Calculated properties

With r2SCAN+rVV10, we obtain for LaCoSi<sub>3</sub> (space group I4mm) an elongation of the equilibrium shape of 1.18, a flatness of the equilibrium shape of 1, a share of the equilibrium shape on its main form of face of 40 %, a mean surface energy of the equilibrium shape of 1.566 J/m², a formation energy of a 5 nm particle of -0.439 eV per atom and a sphericity of the equilibrium shape of 0.95.
Calculations on Cu2SnTe3 (space group Imm2) with r2SCAN+rVV10 yield an elongation of the equilibrium shape of 1.02, a flatness of the equilibrium shape of 1.01, a share of the equilibrium shape on its main form of face of 33 %, a mean surface energy of the equilibrium shape of 0.45 J/m², a formation energy of a 5 nm particle of -0.049 eV per atom and a sphericity of the equilibrium shape of 0.94.
With r2SCAN meta-GGA, we obtain for Pd<sub>5</sub>Al<sub>2</sub> (space group Ibam) an elongation of the equilibrium shape of 1, a flatness of the equilibrium shape of 1.062, a share of the equilibrium shape on its main form of face of 18 %, a mean surface energy of the equilibrium shape of 1.57 J/m², a formation energy of a 5 nm particle of -0.518 eV per atom and a sphericity of the equilibrium shape of 0.97.
With r2SCAN meta-GGA, we obtain for W (wolfram) (space group Im-3m) an elongation of the equilibrium shape of 1, a flatness of the equilibrium shape of 1, a mean surface energy of the equilibrium shape of 3.667 J/m², a formation energy of a 5 nm particle of 0.452 eV per atom and a sphericity of the equilibrium shape of 0.97. In the lab, W (Im-3m) shows a mean surface energy of 2.9 J/m² (crystal-vapour).